| Formula | Symmetry | Functional | Result |
|---|---|---|---|
| RhBiO3 | R3c | r2SCAN | volume of the unit cell (hexagonal axes) 371.7 Å³; number of atoms in the cell 30 |
| Mn2ErSi2 | I4/mmm | MACE-MPA-0 (machine-learned potential) | volume of the unit cell 155.8 Å³; number of atoms in the cell 10 |
| 1T-platinum diselenide | P-3m1 | PBE+D3(BJ) | volume of the unit cell (Z = 1) 59.38 Å³ |
| CuV | Cmme | r2SCAN | volume of the unit cell 98.64 Å³; number of atoms in the cell 8; volume per atom 12.33 Å³ |
| SnNi2Sc2 | P4/mbm | PBEsol | volume of the unit cell (Z = 2) 164.8 Å³ |
| KSeO2F | Pc | r²SCANh | volume of the unit cell 174.1 Å³; number of atoms in the cell 10 |
| InGe2SbSe5 | P3m1 | r²SCAN+rVV10 | volume of the unit cell 225.7 Å³; number of atoms in the cell 9 |
| Al2BAs3 | I-4m2 | PET-MAD-S 1.6 (machine-learned potential) | volume of the unit cell 236.7 Å³; number of formula units Z 2; volume per atom 19.73 Å³ |